Calculated properties

hybrid DFT (HSE06) run on spinel Mn2ZnO4, (001) surface, top layer a half layer of Zn, then Mn2O4, from the bulk band edges finished: surface electron affinity = 3.40 eV
DFT (r2SCAN) run on RuLa2Ba (R-3m, no. 166) finished: asymmetry parameter of the electric field gradient at Ru = 0.00
r2SCAN+rVV10 run on InSbS3 (Pnma, no. 62) finished: density = 4.67 g cm⁻³, energy relative to competing phases = -11 meV per atom, atomisation energy per atom = 3.49 eV per atom
r2SCAN+rVV10 run on InGaCl4 (Pnma) finished: atomic volume = 28.4 Å³/atom
DFT (r2SCAN) run on Sn2Pd3Rh (Pmc2_1, no. 26) finished: imaginary part of the interband dielectric function at 3 eV = 11, imaginary part of the interband dielectric function at 5 eV = 7.2
a thermal average over PBEsol's bands (fitted to HSE06's) run on delafossite AlAgO2 (R-3m, no. 166) finished: conduction-band conductivity mass m*_σ based on HSE06 band energies = 0.538 mₑ
DFT (r2SCAN) run on GeNbP3O12 (R3c, no. 161) finished: highest frozen-ion linear electro-optic coefficient = 1.32 pm/V
DFT (r2SCAN) run on IrSbS (Pca2_1, no. 29) finished: S 3p electron count per atom (filled states) = 4.5, centroid of the occupied S 3p PDOS (E_VBM = 0) = -4.04 eV
DFT (r2SCAN) run on Zn3AgSc4 (P4/mmm, no. 123) finished: Sc-3d N(E_F) per eV per Sc atom = 1.10, Ag-4d N(E_F) per eV per Ag atom = 0.058, Zn-3d N(E_F) per eV per Zn atom = 0.020
r2SCAN+U run on Ra2MnSi2O7 (P-421m) finished: ΔE_hull = 0.0 meV per atom, density = 5.69 g cm⁻³, DFT+SOC formation energy = -3.070 eV per atom
DFT (LDA) run on ZnCdMg2Se4 (Cm, no. 8), under biaxial strain of -0.8% in the (001) plane finished: calculated smallest valence-to-conduction band gap at the same k-point = 1.346 eV
DFT (r2SCAN) run on Sn6Ir4Hf (I-42m, no. 121) finished: ΔH_f = -0.27 eV per atom
DFT (r2SCAN) run on A-type Sc2O3 finished: total (electronic + ionic) dielectric constant = 25.3; vs expt.: Sc2O3 (phase not stated): static permittivity = 14 (single crystal, 298 K, 50 Hz to 50 kHz)
DFT (r2SCAN) run on Ce3As2N2 (C2/m) finished: ΔH_f = -1.58 eV per atom
r2SCAN+SOC run on MgAgLiSiSe3Te (P1, no. 1) finished: atomic volume = 25.7 Å³/atom
DFT (r2SCAN) run on MoSi7C8 (I-4m2, no. 119) finished: lattice parameter a = 6.259 Å, unit-cell parameter c = 8.851 Å